DFT results

[r²SCAN] Ga5Co4Fe (P4/mmm): magnetic moment = 0.03 μB per formula unit
[r²SCAN] CoKAsO4 (R-3) (remark: the magnetic order is undecided): magnetic moment = 3.00 μB per formula unit
[r²SCAN] EuLa2B10O19 (C2): magnetic moment = 7.00 μB per formula unit
[r2SCAN+rVV10] Th5Ge3 (P63/mcm): magnetic moment = 0.00 μB per formula unit
[r²SCAN] AgCo (P4/mmm) (remark: another spin order may be lower): magnetic moment = 1.91 μB per formula unit
[GGA-PBEsol] Eu4STe3 (C2/m) (remark: another spin order may be lower): magnetic moment = 27.88 μB per formula unit
[r²SCAN] MoZn2 (Cmcm): magnetic moment = 0.00 μB per formula unit
[GGA-PBEsol] ErSeO3Cl (Pnma) (remark: another spin order may be lower): magnetic moment = 3.0 μB per formula unit
[r²SCAN] Zr16Y5N24 (P-3m1): magnetic moment = 0.00 μB per formula unit
[GGA-PBE] Ir5VMg2C2 (P4/mbm): magnetic moment = 0.12 μB per formula unit
[r2SCAN+U] Cr5O12 (R-3c): magnetic moment = 0.00 μB per formula unit
[r2SCAN+rVV10] Ga5O6N (P63mc): magnetic moment = 0.00 μB per formula unit
[r²SCAN] B2 ReTi: magnetic moment = 0.00 μB per formula unit
[r2SCAN+rVV10] TiPtBiO6 (P21212): magnetic moment = 0.00 μB per formula unit
[LDA (VWN)] Tm2O2S (P-3m1) (remark: other calculations of this phase find no net moment): magnetic moment = 3.98 μB per formula unit
[r²SCAN] CsNdNb2O7 (Pmc21) (remark: 4f moments left out): magnetic moment = 0.00 μB per formula unit